First-principles data

half-doped LSMO in I4̄2m, tetragonal by r2SCAN+U -> interband ε2 (0.5 eV) 2.7, interband ε2 (0.75 eV) 3.0, interband ε2 (1 eV) 2.8, interband ε2 (1.25 eV) 2.4, interband ε2 (1.5 eV) 2.6, interband ε2 (2 eV) 4.1
Ba₂CuAu₆Si in R3̄m, rhombohedral by r2SCAN -> interband ε2 (3 eV) 7.6, interband ε2 (5 eV) 5.3
Ba₂In₁₇ in R3̄m, rhombohedral by r2SCAN -> interband ε2 (0.5 eV) 206, interband ε2 (0.75 eV) 123, interband ε2 (1 eV) 77, interband ε2 (1.25 eV) 51, interband ε2 (1.5 eV) 40, interband ε2 (2 eV) 22
Sc₈PTe₄S₃ in R3̄m, rhombohedral by r2SCAN -> interband ε2 (0.5 eV) 62, interband ε2 (0.75 eV) 24, interband ε2 (1 eV) 8.4, interband ε2 (1.25 eV) 7.0, interband ε2 (1.5 eV) 8.2, interband ε2 (2 eV) 14
Rb₂Hg₇ in P3̄m1, trigonal by r2SCAN -> interband ε2 (0.5 eV) 59, interband ε2 (0.75 eV) 17, interband ε2 (1 eV) 13, interband ε2 (1.25 eV) 17, interband ε2 (1.5 eV) 8.4, interband ε2 (2 eV) 6.4
Hf₃Ti₄TaN₈ in R3̄m, rhombohedral by r2SCAN -> interband ε2 (0.5 eV) 66, interband ε2 (0.75 eV) 16, interband ε2 (1 eV) 7.1, interband ε2 (1.25 eV) 5.1, interband ε2 (1.5 eV) 4.3, interband ε2 (2 eV) 2.9
Zr₄PdC₂ in Cmcm, orthorhombic by r2SCAN -> interband ε2 (0.5 eV) 55, interband ε2 (0.75 eV) 45, interband ε2 (1 eV) 34, interband ε2 (1.25 eV) 26, interband ε2 (1.5 eV) 19, interband ε2 (2 eV) 13
Sr₄AlSb₄ in P4₂/nmc, tetragonal by r2SCAN+rVV10 -> interband ε2 (3 eV) 8.6, interband ε2 (5 eV) 9.4